Ba6N3HBr2 (space group P-3m1) | r²SCAN+rVV10 | unit cell volume (12 atoms) 324.0 Å³
VP2 (space group I4/mcm) | r2SCAN | unit cell volume 166.1 Å³ | number of formula units Z 4 | volume per atom 13.84 Å³
lanthanum yttrium zirconium oxide (LaY2ZrO) (space group P4/mmm) | r2SCAN | unit cell volume (5 atoms) 119.0 Å³
cesium sodium gallium antimonide (CsNaGa2Sb8) (space group Pmn21) | r²SCAN+rVV10 | unit cell volume 792.7 Å³ | number of formula units Z 2
ordered In0.5GaAl0.5O3 (space group R3) | revTPSS | unit cell volume (hexagonal axes) 308.3 Å³ | number of atoms in the cell 30
titanium tantalum silicide (TiTaSi4) (space group Amm2) | r2SCAN | unit cell volume (12 atoms) 173.4 Å³
calcium manganese niobium oxide (CaMn2NbO6) (space group P1) | HSE06 | unit cell volume 119.1 Å³ | number of atoms in the cell 10
NiCuAl2 (space group Cmmm) | SevenNet-l3i5 (machine-learned potential) | unit cell volume 353.6 Å³ | number of atoms in the cell 24
terbium iron silicide (TbFeSi) (space group P4/nmm) | r2SCAN | unit cell volume (6 atoms) 109.4 Å³ | volume per atom 18.24 Å³
neodymium scandium oxide (NdScO3) (space group Pnma) | B3LYP | unit cell volume 265.4 Å³ | number of formula units Z 4
yttrium aluminum silicide (Y2AlSi2) (space group Immm) | r2SCAN | unit cell volume (10 atoms) 203.7 Å³
Bi4SiS4 (space group Cc) | PBEsol | unit cell volume (36 atoms) 959.9 Å³ | volume per atom 26.66 Å³
Y-Zn compound Y4Zn (space group C2/m) | r2SCAN | unit cell volume 292.3 Å³ | number of atoms in the cell 10
Ir-Cu compound IrCu (space group R-3m) | PET-OMAD-S (machine-learned potential) | unit cell volume (hexagonal axes, 6 atoms) 77.58 Å³
alpha-ZrSi (space group Pnma) | r²SCANh | unit cell volume (8 atoms) 140.6 Å³ | volume per atom 17.57 Å³
BaPbAsCl (space group Pmm2) | rVV10 | unit cell volume 133.0 Å³ | number of formula units Z 1